Sc3InS6 (space group R3) | G0W0@r2SCAN | calculated G0W0 band gap 2.74 eV
orthorhombic LuAlO3 | G0W0@r2SCAN | calculated G0W0 band gap 8.84 eV